Formula, Space group, Functional, Result
Zn₃Ag₁₃, Amm2, r2SCAN meta-GGA, volume of the unit cell (32 atoms) 533.8 Å³
HfPbO₃, P4mm, r2SCAN meta-GGA, volume of the unit cell 70.36 Å³; number of formula units Z 1
Mo₃TaSe₈, Cm, r2SCAN+D3(BJ), volume of the unit cell (24 atoms) 496.5 Å³
Hg₂Pb₂S₃Te, Pmmm, r2SCAN meta-GGA, volume of the unit cell 205.8 Å³; number of formula units Z 1
AgCNSe, Pnnm, HSE06 hybrid DFT, volume of the unit cell 386.5 Å³; number of formula units Z 4
Zn₃Cd₂S₄Se, I-4m2, MACE-MPA-0 (machine-learned potential), volume of the unit cell 464.5 Å³; number of atoms in the cell 20
VAgCs₂S₄, Fddd, r2SCAN meta-GGA, volume of the unit cell 2026 Å³; number of formula units Z 8
SiC, Cmmm, rev-vdW-DF2, volume of the unit cell 116.5 Å³; number of formula units Z 4
MoCrBaO₆, Cm, DFT (PBEsol), volume of the unit cell (18 atoms) 331.9 Å³; volume per atom 18.44 Å³
Na₂RbOCl, P4/mbm, PBEsol+D3(BJ), volume of the unit cell (Z = 2) 215.0 Å³
Al₄PtGe, P4/mmm, HSE06 hybrid DFT, volume of the unit cell (6 atoms) 106.8 Å³
rock-salt ScP, -, PET-OMat-S (machine-learned potential), volume of the unit cell 150.6 Å³; number of atoms in the cell 8